First-principles data

IrAu5Zn6 (C2/m) / r²SCAN / average Ir Bader charge: -0.81 e / average Au Bader charge: -0.56 e / average Zn Bader charge: 0.60 e
full-Heusler Fe2ZrSi / HSE / calculated lowest direct bandgap: 2.14 eV / calculated band gap with SOC: 2.07 eV
Pd8GaSn2 (Immm, orthorhombic) / r²SCAN / atomic volume: 16.2 Å³ per atom
Sr3Pd4P4 (Pmmm, orthorhombic) / r²SCAN / interband imaginary permittivity ε″ at 3 eV: 7.9 / interband imaginary permittivity ε″ at 5 eV: 5.7